DFT results

We ran HSE06 on tetragonal Cs₃ZnBr₅ in I4/mcm, tetragonal and found that its calculated electronic band gap is 5.06 eV. We ran r2SCAN+rVV10 on Sb₂Te₃(0001) with a cubic GeTe(111) overlayer and found that its interfacial work of separation is 0.477 J/m² and its minimum distance across the interface d_min is 3.14 Å. When N on O's site in β-Li3PO4 in Pmn21 (site 4b at 0.21 0.69 0.4, in the growth that favours it most) is calculated with r2SCAN with HSE06 band edges, the formation energy at the VBM for charge state +1 is 0.56 eV, the formation energy at the VBM for charge state 0 is 2.07 eV and the formation energy at the VBM for charge state -1 is 5.58 eV. When orthorhombic Ba₄CoTaO₈ in Cmmm, orthorhombic is calculated with HSE06, the calculated minimum vertical gap between the valence and conduction bands is 3.16 eV and the calculated energy gap including spin-orbit interaction is 3.08 eV. When rhombohedral Hg₆ZnS₂Se₅ in R3m, rhombohedral (+1.12% shear, axes [0001] and [11̄00]) is calculated with r2SCAN (remark: without LO-TO splitting), the top zone-centre optical mode is 259 cm⁻¹. We ran r2SCAN+rVV10 on tetragonal Sr₆Bi₃O₂ in I4/mmm, tetragonal and found that its shear modulus G is 18 GPa and its elastic modulus (E) is 48 GPa. We ran r2SCAN on monoclinic KLiN₂H₄S₂O₆ in P2₁, monoclinic and found that its energy separation between the two highest valence bands is 0.00 eV. We ran TM on orthorhombic V₄MoCr₃ in Pmmm, orthorhombic and found that its density of electronic states g(E) within roughly 0.4 eV on either side of the Fermi level is 1.006 states/eV per atom. We ran r2SCAN on tetragonal Sr₂CuAu₃Sn₄ in P4̄m2, tetragonal and found that its plasma energy ħω_p is 5.20 eV, its vF,rms is 8.43 ×10⁵ m/s, its product of electrical resistivity ρ and carrier mean free path λ is 15.7 ×10⁻¹⁶ Ω m², its ħω_p,min is 4.57 eV, its largest principal plasma frequency is 5.49 eV and its electrical resistivity times electron mean free path (ρ·λ) for transport along the best axis is 13.8 ×10⁻¹⁶ Ω m². We ran r2SCAN on hexagonal TiFe₆Ge₆ in P6/mmm, hexagonal and found that its shear modulus G is 89 GPa and its elastic modulus (E) is 222 GPa. When orthorhombic ScMgPt₂Ga₄ in Amm2, orthorhombic is calculated with r2SCAN, the elastic stiffness constant C11 is 131 GPa, the elastic stiffness constant C12 is 109 GPa, the elastic stiffness constant C13 is 89.1 GPa, the elastic stiffness constant C22 is 196 GPa, the elastic stiffness constant C23 is 78.9 GPa and the elastic stiffness constant C33 is 198 GPa. We ran HSE06+BSE on trigonal Al₂WO₆ in P3̄1m, trigonal (pressurized to 2.5 GPa) and found that its electron–hole binding energy of the lowest direct excitonic state is 1.005 eV, its spectral position of the lowest-energy bright exciton is 3.502 eV and its 589 nm refractive index with excitonic contributions included is 2.323. When orthorhombic HfZrP in Pnma, orthorhombic is calculated with r2SCAN, the size of the Zr NMR quadrupolar coupling CQ is 6.23 MHz, the highest-frequency Zr NQR line is 1.69 MHz, the EFG Vzz (P) is 2.58 ×10²¹ V/m² and the P-site field-gradient asymmetry parameter is 0.38. We ran MACE-MPA-0 (machine-learned potential) on monoclinic Sn₂Zn₂Se₃Te in C2, monoclinic (remark: doubtful: it relaxed to a cell whose proportions differ from the given one's by over 8%) and found that its bulk modulus K is 19 GPa. When O on the P site in monoclinic Ca₃Ga₂P₄ in C2/c, monoclinic (8f position, fractional coordinates 0.15, 0.09, 0.94, synthesis conditions most favouring the defect) is calculated with r2SCAN with HSE06 band edges (remark: further charges may be stable), the defect formation enthalpy with the Fermi energy at midgap is 2.06 eV. When the (11-20) surface of AlB2-type TaB2 in P6/mmm (4.6 Å film) is calculated with r2SCAN, the surface energy γ is 2.60 J/m².